With PBEsol, we obtain for FeCuP (P4/nmm, tetragonal) a unit cell volume of 69.95 Å³ and a number of atoms in the cell of 6.

With PET-MAD-S 1.6 (machine-learned potential), we obtain for ZnTe (P6₃mc, hexagonal) a unit cell volume (8 atoms) of 228.1 Å³.

With r2SCAN, we obtain for TiSn₃S₄Te₂Se₂ (C2/m, monoclinic) a unit cell volume (24 atoms) of 634.0 Å³.

With SevenNet-0 (machine-learned potential), we obtain for TiCoCuAl (P4mm, tetragonal) a unit cell volume of 52.51 Å³ and a number of atoms in the cell of 4.

Calculations on cubic Laves phase LuCo₂ with r2SCAN yield a unit cell volume (Z = 8) of 350.9 Å³ and a volume per atom of 14.62 Å³.

With PBE, we obtain for L12 Pt₃Zn (Pm3̄m, cubic) a unit cell volume (Z = 1) of 60.64 Å³.

With SevenNet-0 (machine-learned potential), we obtain for L12 Ni₃Ge a unit cell volume of 45.34 Å³, a number of atoms in the cell of 4 and a volume per atom of 11.33 Å³.

With r2SCAN, we obtain for ScNi₁₅Ge₄ (P4/mmm, tetragonal) a unit cell volume (Z = 1) of 225.8 Å³ and a volume per atom of 11.29 Å³.

Calculations on Mg₅NbO₆ (C2/m, monoclinic) with MACE-MPA-0 (machine-learned potential) yield a unit cell volume of 244.2 Å³, a number of formula units Z of 2 and a volume per atom of 10.18 Å³.

With PET-OMAD-S+D3(BJ) (machine-learned potential), we obtain for MgHg₂Zn₃S₆ (P3m1, trigonal) a unit cell volume of 252.4 Å³, a number of formula units Z of 1 and a volume per atom of 21.03 Å³.

With r2SCAN, we obtain for Mg8HfPd40Sb7 (I4/mmm) a unit cell volume (112 atoms) of 1889 Å³.

With r2SCAN, we obtain for Na₃Cr₃USe₈ (R3̄m, rhombohedral) a unit cell volume (hexagonal axes) of 1032 Å³, a number of formula units Z of 3 and a volume per atom of 22.94 Å³.

With r²SCAN+rVV10, we obtain for CdTe (P6₄22, hexagonal) a unit cell volume of 184.9 Å³ and a number of atoms in the cell of 6.

Calculations on BiPN₂Cl₄ (Cm, monoclinic) with PBE+D3(BJ) yield a unit cell volume (Z = 2) of 400.6 Å³.

Calculations on BaPtSi3 (I4mm) with r2SCAN yield a unit cell volume (10 atoms) of 197.1 Å³ and a volume per atom of 19.71 Å³.

Calculations on NaHgBi (P4/nmm, tetragonal) with r2SCAN yield a unit cell volume (Z = 2) of 175.7 Å³.

Calculations on Cs₂SnCl₄I₂ (I4/mmm, tetragonal) with PBEsol+D3(BJ) yield a unit cell volume (Z = 2) of 578.4 Å³.

With PET-MAD-S 1.6 (machine-learned potential), we obtain for Al₅AsSb₄ (R3m, rhombohedral) a unit cell volume (hexagonal axes) of 845.8 Å³ and a number of atoms in the cell of 30.

With PBE, we obtain for HfZrTaO₆ (P3m1, trigonal) a unit cell volume of 97.63 Å³ and a number of atoms in the cell of 9.

With r²SCAN+SOC, we obtain for LaRh₂GaGe (I4mm, tetragonal) a unit cell volume (10 atoms) of 187.8 Å³.

With PET-OMat-S (machine-learned potential), we obtain for SiSn (Amm2, orthorhombic) a unit cell volume of 359.2 Å³ and a number of formula units Z of 8.

With r2SCAN, we obtain for Ni2Po2Cl (I4/mmm) a unit cell volume of 220.0 Å³ and a number of formula units Z of 2.

With r2SCAN, we obtain for SrCaO₄ (C2/m, monoclinic) (remark: doubtful: it relaxed to a cell whose proportions differ from the given one's by over 8%) a unit cell volume of 164.5 Å³ and a number of formula units Z of 2.

With r2SCAN, we obtain for KLiFe₂O₄ (P6₃22, hexagonal) a unit cell volume of 246.4 Å³ and a number of formula units Z of 2.

With PBE, we obtain for ScVIr₆B (F4̄3m, cubic) a unit cell volume (36 atoms) of 506.9 Å³.

With PBEsol, we obtain for Y3SnAs4 (Pm-3m) a unit cell volume of 191.8 Å³ and a number of atoms in the cell of 8.

Calculations on gray antimony (Sb) with r2SCAN yield a unit cell volume (hexagonal axes) of 188.6 Å³ and a number of atoms in the cell of 6.

With r2SCAN, we obtain for VSb₂O₄ (P4₂/mbc, tetragonal) a unit cell volume of 411.3 Å³, a number of atoms in the cell of 28 and a volume per atom of 14.69 Å³.

With BLYP, we obtain for TaTi3Si2Ge2 (Pmmm) a unit cell volume (Z = 1) of 134.4 Å³.

With r2SCAN, we obtain for Mg₃CdCu₈ (P4̄m2, tetragonal) a unit cell volume of 169.2 Å³, a number of formula units Z of 1 and a volume per atom of 14.10 Å³.

With PBEsol, we obtain for VMoC₂ (R3m, rhombohedral) a unit cell volume (hexagonal axes) of 114.1 Å³ and a number of formula units Z of 3.

Calculations on Nb10ZnAl4 (P2/m) with r2SCAN yield a unit cell volume of 254.7 Å³, a number of formula units Z of 1 and a volume per atom of 16.98 Å³.